Simulation summary

Q: What does r2SCAN+U give for V₄MnCuO₁₂ (C2)?
A: The V/N is 13.4 Å^3/atom.

Task: estimate the r2SCAN+rVV10 result for P6₃/mmc NiAs(101̄1) on Pnnm InS(100).
Answer: shortest interfacial contact distance 2.18 Å

Q: What does MACE-MPA-0 (machine-learned potential) give for In₃AuPt (P2/m)?
A: The E_form is -0.32 eV/atom.

Task: estimate the MACE-MPA-0 (machine-learned potential) result for hexagonal Ni₃N.
Answer: single-crystal elastic constant C44 61.85 GPa, Poisson's ratio from the Hill-averaged bulk and shear moduli 0.356, polycrystalline longitudinal elastic wave velocity vl 5.883 km s⁻¹, S-wave velocity of the polycrystalline material 2.785 km s⁻¹ and θD from the mean sound velocity 439.2 K

Task: estimate the r2SCAN+rVV10 result for BiInBa₂P (P2₁/m).
Answer: ⟨q_Bader⟩(Ba) 1.30 e, ⟨q_Bader⟩(In) -0.03 e, ⟨q_Bader⟩(Bi) -1.02 e and ⟨q_Bader⟩(P) -1.55 e

Q: What does r2SCAN meta-GGA give for IrRu₃La₂ (R3̄m)?
A: The ħω_p is 3.14 eV, the rms Fermi velocity ⟨v_F²⟩^(1/2) is 2.59 ×10⁵ m/s, the product of resistivity and mean free path is 15.7 ×10⁻¹⁶ Ω m², the minimum plasma frequency is 2.82 eV, the ωp,max is 3.29 eV and the ρλ along the most favorable axis is 14.8 ×10⁻¹⁶ Ω m².

Q: What does r2SCAN meta-GGA give for Au₅Ag₅Cu₂ (C2/m)?
A: The avg. Bader vol. (Cu) is 12.4 Å3, the avg. Bader vol. (Ag) is 15.8 Å3 and the avg. Bader vol. (Au) is 18.8 Å3.

Q: What does PET-OMat-S (machine-learned potential) give for LiFeF6 (R-3) (+3.6% shear strain between [0001] and [11-20])?
A: The lowest Γ-point phonon frequency excluding acoustic modes (imaginary reported as negative) is 90.73 cm⁻¹.

Q: What does r2SCAN meta-GGA give for RhLiF₅ (C2/c)?
A: The total magnetic moment per atom is 0.00 μB per atom.

Q: What does r2SCAN meta-GGA give for ZnPt₆Ca₂B (R3̄m)?
A: The Vzz at the Ca nucleus is 1.13 ×10²¹ V/m², the asymmetry parameter of the electric field gradient at Ca is 0.00, the absolute value of eQV_zz/h at the calcium nucleus is 1.11 MHz, the highest nuclear quadrupole resonance frequency of calcium is 0.238 MHz, the Vzz at the Zn nucleus is -9.25 ×10²¹ V/m² and the asymmetry parameter of the electric field gradient at Zn is 0.00.

Task: estimate the r2SCAN+rVV10 result for hexagonal TiB₂.
Answer: DOS within ~0.2 eV of EF 0.129 states/eV per atom

Q: What does r2SCAN meta-GGA give for Au₁₂VMg₃ (P4/mmm)?
A: The avg. Bader vol. (Mg) is 5.6 Å3, the avg. Bader vol. (V) is 11.1 Å3 and the avg. Bader vol. (Au) is 20.7 Å3.